{"compound": "Ti₄SnO₁₀", "space_group": "#2", "system": "holes in the valence band", "method": "HSE06 + SOC", "Seebeck coefficient α for a doping density of 1e+18/cm³ at 900 K [μV/K]": 710, "Seebeck coefficient α for a doping density of 1e+19/cm³ at 900 K [μV/K]": 512, "Seebeck coefficient α for a doping density of 1e+20/cm³ at 900 K [μV/K]": 316, "Seebeck coefficient α for a doping density of 1e+21/cm³ at 900 K [μV/K]": 137}
{"compound": "cubic InP(110) surface", "space_group": "#216", "system": "14.5 Å film", "method": "HSE12s", "surface ionisation energy [eV]": 5.62, "expt.": "surface ionisation energy = 5.69 eV (zincblende, (110) face, 300 K, photoemission)"}
{"compound": "La₂Pd₂In(100) surface", "space_group": "#127", "system": "3.9 Å film", "method": "r²SCAN+SOC", "workfunction [eV]": 2.54}
{"compound": "Pt₅Ge₂", "space_group": "#123", "method": "DFT (r2SCAN)", "imaginary dielectric function ε_2 (interband only) at 0.5 eV": 8.5, "imaginary dielectric function ε_2 (interband only) at 0.75 eV": 12, "imaginary dielectric function ε_2 (interband only) at 1 eV": 21, "imaginary dielectric function ε_2 (interband only) at 1.25 eV": 41, "imaginary dielectric function ε_2 (interband only) at 1.5 eV": 47, "imaginary dielectric function ε_2 (interband only) at 2 eV": 47}
{"compound": "Cs₂FeTiS₄", "space_group": "#70", "method": "hybrid DFT (HSE06)", "theoretical minimum direct band gap [eV]": 2.28}
{"compound": "GeO", "space_group": "#19", "method": "r²SCANh", "theoretical minimum direct band gap [eV]": 1.73, "density [g/cm^3]": 4.80, "energy relative to competing phases [meV per atom]": 218}
{"compound": "GeClBr", "space_group": "C2/m", "method": "hybrid DFT (HSE06)", "theoretical VBM–CBM gap [eV]": 3.31}
{"compound": "AgBiBr₄", "space_group": "#10", "method": "r²SCAN+rVV10", "avg. Bader charge (Ag) [e]": 0.51, "avg. Bader charge (Bi) [e]": 1.51, "avg. Bader charge (Br) [e]": -0.51}
{"compound": "BaCuB₂O₅", "space_group": "#5", "method": "DFT (r2SCAN)", "magnetic moment at the Cu site [μB]": 0.67}
{"compound": "ordered Cd₀.₅Zn₀.₅Se", "space_group": "#62", "method": "r²SCAN+rVV10", "electron band mass [mₑ]": 0.12}
{"compound": "La₂Fe₂Ge₂C", "space_group": "#12", "method": "DFT (r2SCAN)", "elastic stiffness C46 [GPa]": 5.9}
{"compound": "LaMn2Ge2", "space_group": "I4/mmm", "method": "DFT-PBEsol", "ρ (I ∥ a) at room temperature [μΩ·cm]": 180, "resistivity parallel to c at room temperature [μΩ·cm]": 270}
{"compound": "Sn₅Pb₃Si₂", "space_group": "#44", "system": "-4.5% biaxial strain in the (010) plane", "method": "DFT-PBEsol", "theoretical VBM–CBM gap [eV]": 0.00}
{"compound": "Ti3Ru4Ga", "space_group": "R-3m", "method": "DFT (r2SCAN)", "L* (CIELAB colour)": 81, "CIE 1976 a* coordinate": 0.00, "color parameter b*": 0.00, "C*": 0.00}
{"compound": "CuNi2ScTe8", "space_group": "P-3m1", "method": "r²SCAN+rVV10", "volume per atom [Å^3/atom]": 24.4}
{"compound": "amorphous Si₀.₇₈B₀.₂₂OxNy (N/(N+O) = 0.43)", "method": "r²SCAN with HSE06's shift", "remark": "a learned potential made the glass", "theoretical Tauc optical gap [eV]": 5.07, "real part of the refractive index at 633 nm": 1.692}
{"compound": "VMoPt₂", "space_group": "#123", "method": "r²SCAN + SOC", "V orbital magnetic moment (spin quantization axis along c) [μB]": -0.017, "Pt orbital magnetic moment (spin quantization axis along c) [μB]": 0.009, "m_L(V) with spins along the a direction [μB]": 0.000, "m_L(Pt) with spins along the a direction [μB]": 0.004}
{"compound": "FeCoB₂(111) surface", "space_group": "#38", "system": "outermost layer B, subsurface Fe and, on the other side, outermost layer B, subsurface Co", "method": "DFT (r2SCAN)", "mean E_surf [J/m^2]": 2.17, "mean direction-averaged surface stress (tensile positive) [N/m]": 3.5}
{"compound": "In₄NP₂As", "space_group": "#25", "system": "neutral missing In atom (next to 2 As and 2 P), 32-atom cell", "method": "DFT-PBEsol", "electronic density of states near the Fermi level (within about 0.4 eV) [states/eV per atom]": 0.287}
{"compound": "LaAuIn", "space_group": "#189", "method": "DFT (r2SCAN)", "temperature coefficient of resistivity at room temperature [% per K]": 0.34, "specific electrical resistance at 77 K [μΩ·cm]": 10, "300 K resistivity of a 8 nm line along the most conductive of the three axes [μΩ·cm]": 37, "current-weighted electron mean free path at room temperature [nm]": 6.9, "Drude momentum relaxation time at room temperature [fs]": 14, "electronic heat conductivity λ_e at room temperature by the Wiedemann–Franz–Lorenz law [W/mK]": 16}
{"compound": "InSbS₄", "space_group": "#10", "system": "at 300 K", "method": "r²SCAN+rVV10", "lattice thermal conductivity along the a axis [W/mK]": 10, "κ_lat (b axis) [W/mK]": 12, "lattice thermal conductivity along [001] [W/mK]": 1.9}
{"compound": "C₆H₄F₈N₂O₆", "space_group": "#2", "system": "-0.8% biaxial strain in the (100) plane", "method": "r²SCAN+rVV10", "theoretical VBM–CBM gap [eV]": 4.78}
{"compound": "Ca₄GdO(BO₃)₃", "space_group": "#8", "method": "hybrid DFT (HSE06)", "formation energy [eV per atom]": -3.08}
{"compound": "NiW₃B₄", "space_group": "#8", "method": "PET-OMat-S (machine-learned potential)", "remark": "doubtful: the cell and its end members may not have kept one structure", "formation energy referenced to the Cmcm phases of WB and NiB [meV per atom]": 46.97}